1. Mg(NO3)2 (magnesium dinitrate) [Pa-3, cubic], holes: HSE06 with spin–orbit coupling (remark: The holes are so heavy that they may hop rather than move in bands, which the calculation assumes) highest power factor normalised by the relaxation time at room temperature 4.3 ×10¹⁰ W/(m K² s), highest power factor normalised by the relaxation time at 600 K 5.9 ×10¹⁰ W/(m K² s), highest power factor normalised by the relaxation time at 900 K 6.7 ×10¹⁰ W/(m K² s)
2. LuCuO2 [R-3m], electrons: r²SCAN with spin–orbit coupling highest power factor normalised by the relaxation time at room temperature 11 ×10¹⁰ W/(m K² s), highest power factor normalised by the relaxation time at 600 K 35 ×10¹⁰ W/(m K² s), highest power factor normalised by the relaxation time at 900 K 61 ×10¹⁰ W/(m K² s)
3. TlHPO3 [P21/c, monoclinic], holes: HSE06 with spin–orbit coupling highest power factor normalised by the relaxation time at room temperature 9.7 ×10¹⁰ W/(m K² s), highest power factor normalised by the relaxation time at 600 K 22 ×10¹⁰ W/(m K² s), highest power factor normalised by the relaxation time at 900 K 31 ×10¹⁰ W/(m K² s)
4. GaAlTe2 [P-6m2, hexagonal], holes: r²SCAN with spin–orbit coupling (remark: The undoped crystal's own electrons and holes change the coefficient by 10 μV/K or more up to 10¹⁸ per cm³ at 900 K, and the second set's often at heavier doping and lower temperature too. Those values hang on the gap, and on giving electrons and holes the same relaxation time. r2SCAN usually makes a gap too narrow. HSE06 gives these bands a gap of 1.10 eV) highest power factor normalised by the relaxation time at room temperature 3.6 ×10¹⁰ W/(m K² s), highest power factor normalised by the relaxation time at 600 K 9.1 ×10¹⁰ W/(m K² s)
5. Sb2Se2S [R-3m], electrons: HSE06 with spin–orbit coupling highest power factor normalised by the relaxation time at room temperature 1.8 ×10¹⁰ W/(m K² s), highest power factor normalised by the relaxation time at 600 K 6.4 ×10¹⁰ W/(m K² s)
6. X2-scandium monosilicate, n-type carriers: HSE06 with spin–orbit coupling highest power factor normalised by the relaxation time at room temperature 8.4 ×10¹⁰ W/(m K² s), highest power factor normalised by the relaxation time at 600 K 11 ×10¹⁰ W/(m K² s), highest power factor normalised by the relaxation time at 900 K 13 ×10¹⁰ W/(m K² s)
7. Hg3TeSe2 [Cc, monoclinic], n-type carriers: r²SCAN with spin–orbit coupling (remark: The undoped crystal's own electrons and holes change the coefficient by 10 μV/K or more up to 10¹⁸ per cm³ at 300 K, up to 10¹⁹ at 600 K and up to 10¹⁹ at 900 K, and the second set's often at heavier doping and lower temperature too. Those values hang on the gap, and on giving electrons and holes the same relaxation time. r2SCAN can close a real gap. HSE06 gives these bands a gap of 0.01 eV) highest power factor normalised by the relaxation time at room temperature 1.2 ×10¹⁰ W/(m K² s), highest power factor normalised by the relaxation time at 600 K 3.2 ×10¹⁰ W/(m K² s), highest power factor normalised by the relaxation time at 900 K 6.0 ×10¹⁰ W/(m K² s)
8. CsMgI3 [P63/mmc], electrons: r²SCAN with spin–orbit coupling highest power factor normalised by the relaxation time at room temperature 5.4 ×10¹⁰ W/(m K² s), highest power factor normalised by the relaxation time at 600 K 15 ×10¹⁰ W/(m K² s), highest power factor normalised by the relaxation time at 900 K 24 ×10¹⁰ W/(m K² s)
9. CdZn4Se5 [R3m, rhombohedral], holes: HSE06 with spin–orbit coupling highest power factor normalised by the relaxation time at room temperature 2.6 ×10¹⁰ W/(m K² s), highest power factor normalised by the relaxation time at 600 K 7.5 ×10¹⁰ W/(m K² s)
10. MoCr2Si6 [C222, orthorhombic], holes: HSE06 with spin–orbit coupling highest power factor normalised by the relaxation time at room temperature with a Seebeck coefficient of magnitude no less than 100 microvolts per K 7.9 ×10¹⁰ W/(m K² s)
11. SmOBr [P4/nmm], electrons: HSE06 highest power factor normalised by the relaxation time at room temperature with a Seebeck coefficient of magnitude no less than 100 microvolts per K 3.5 ×10¹⁰ W/(m K² s)
12. AgAlP2Se6 [C2, monoclinic], holes: HSE06 with spin–orbit coupling highest power factor normalised by the relaxation time at room temperature 13 ×10¹⁰ W/(m K² s), highest power factor normalised by the relaxation time at 600 K 23 ×10¹⁰ W/(m K² s), highest power factor normalised by the relaxation time at 900 K 28 ×10¹⁰ W/(m K² s)
13. anti-Ruddlesden–Popper Ba4As2O [I4/mmm], holes: r²SCAN with spin–orbit coupling (remark: The undoped crystal's own electrons and holes change the coefficient by 10 μV/K or more up to 10¹⁸ per cm³ at 900 K, and the second set's often at heavier doping and lower temperature too. Those values hang on the gap, and on giving electrons and holes the same relaxation time. r2SCAN usually makes a gap too narrow. HSE06 gives these bands a gap of 1.13 eV) highest power factor normalised by the relaxation time at room temperature 9.0 ×10¹⁰ W/(m K² s), highest power factor normalised by the relaxation time at 600 K 24 ×10¹⁰ W/(m K² s), highest power factor normalised by the relaxation time at 900 K 38 ×10¹⁰ W/(m K² s)
14. ErPtSb [F-43m], holes: r²SCAN with spin–orbit coupling (remark: The undoped crystal's own electrons and holes change the coefficient by 10 μV/K or more up to 10¹⁸ per cm³ at 300 K, up to 10¹⁹ at 600 K and up to 10¹⁹ at 900 K, and the second set's often at heavier doping and lower temperature too. Those values hang on the gap, and on giving electrons and holes the same relaxation time. In the DFT code and without spin-orbit coupling, HSE06 gives these bands a gap of 0.67 eV) highest power factor normalised by the relaxation time at room temperature 3.5 ×10¹⁰ W/(m K² s), highest power factor normalised by the relaxation time at 600 K 11 ×10¹⁰ W/(m K² s), highest power factor normalised by the relaxation time at 900 K 25 ×10¹⁰ W/(m K² s)
15. CaY2S4 [Pnma, orthorhombic], holes: HSE06 with spin–orbit coupling highest power factor normalised by the relaxation time at room temperature 5.6 ×10¹⁰ W/(m K² s), highest power factor normalised by the relaxation time at 600 K 12 ×10¹⁰ W/(m K² s), highest power factor normalised by the relaxation time at 900 K 17 ×10¹⁰ W/(m K² s)
16. BaV2O6 (barium metavanadate) [P-31m, trigonal], holes: HSE06 with spin–orbit coupling highest power factor normalised by the relaxation time at room temperature with a Seebeck coefficient of magnitude no less than 100 microvolts per K 4.1 ×10¹⁰ W/(m K² s)
17. Bi3InSn2Se8 [C2/m, monoclinic], n-type carriers: r²SCAN with spin–orbit coupling (remark: The undoped crystal's own electrons and holes change the coefficient by 10 μV/K or more up to 10¹⁹ per cm³ at 300 K, up to 10¹⁹ at 600 K and up to 10²⁰ at 900 K, and the second set's often at heavier doping and lower temperature too. Those values hang on the gap, and on giving electrons and holes the same relaxation time. r2SCAN usually makes a gap too narrow. HSE06 gives these bands a gap of 0.08 eV) highest power factor normalised by the relaxation time at room temperature with a Seebeck coefficient of magnitude no less than 100 microvolts per K 2.6 ×10¹⁰ W/(m K² s)
18. half-Heusler HoNiBi, n-type carriers: r²SCAN with spin–orbit coupling (remark: The undoped crystal's own electrons and holes change the coefficient by 10 μV/K or more up to 10¹⁸ per cm³ at 300 K, up to 10²⁰ at 600 K and up to 10²⁰ at 900 K, and the second set's often at heavier doping and lower temperature too. Those values hang on the gap, and on giving electrons and holes the same relaxation time. In the DFT code and without spin-orbit coupling, HSE06 gives these bands a gap of 0.30 eV) highest power factor normalised by the relaxation time at room temperature 23 ×10¹⁰ W/(m K² s), highest power factor normalised by the relaxation time at 600 K 57 ×10¹⁰ W/(m K² s), highest power factor normalised by the relaxation time at 900 K 95 ×10¹⁰ W/(m K² s)
19. YSe2 (yttrium diselenide) [P21/c, monoclinic], n-type carriers: HSE06 with spin–orbit coupling highest power factor normalised by the relaxation time at room temperature 3.0 ×10¹⁰ W/(m K² s), highest power factor normalised by the relaxation time at 600 K 8.6 ×10¹⁰ W/(m K² s), highest power factor normalised by the relaxation time at 900 K 22 ×10¹⁰ W/(m K² s)
20. Ag5PTe2S4 [Amm2, orthorhombic], holes: HSE06 with spin–orbit coupling highest power factor normalised by the relaxation time at room temperature 49 ×10¹⁰ W/(m K² s), highest power factor normalised by the relaxation time at 600 K 68 ×10¹⁰ W/(m K² s), highest power factor normalised by the relaxation time at 900 K 67 ×10¹⁰ W/(m K² s)
21. HgAl2Te4 [I-4], electrons: HSE06 with spin–orbit coupling highest power factor normalised by the relaxation time at room temperature 8.1 ×10¹⁰ W/(m K² s), highest power factor normalised by the relaxation time at 600 K 22 ×10¹⁰ W/(m K² s), highest power factor normalised by the relaxation time at 900 K 38 ×10¹⁰ W/(m K² s)
22. Ba2Zn3As2O2 [I4/mmm], electrons: HSE06 with spin–orbit coupling highest power factor normalised by the relaxation time at room temperature with a Seebeck coefficient of magnitude no less than 100 microvolts per K 4.4 ×10¹⁰ W/(m K² s)
23. Ca4AsPO [I4mm, tetragonal], holes: HSE06 with spin–orbit coupling highest power factor normalised by the relaxation time at room temperature 7.2 ×10¹⁰ W/(m K² s), highest power factor normalised by the relaxation time at 600 K 24 ×10¹⁰ W/(m K² s), highest power factor normalised by the relaxation time at 900 K 41 ×10¹⁰ W/(m K² s)
24. SiTe (silicon monotelluride) [Cm, monoclinic], holes: r²SCAN with spin–orbit coupling (remark: The undoped crystal's own electrons and holes change the coefficient by 10 μV/K or more up to 10¹⁸ per cm³ at 600 K and up to 10¹⁹ at 900 K, and the second set's often at heavier doping and lower temperature too. Those values, of which some even have their sign reversed, hang on the gap, and on giving electrons and holes the same relaxation time. r2SCAN usually makes a gap too narrow. HSE06 gives these bands a gap of 0.92 eV) highest power factor normalised by the relaxation time at room temperature 14 ×10¹⁰ W/(m K² s), highest power factor normalised by the relaxation time at 600 K 30 ×10¹⁰ W/(m K² s), highest power factor normalised by the relaxation time at 900 K 49 ×10¹⁰ W/(m K² s)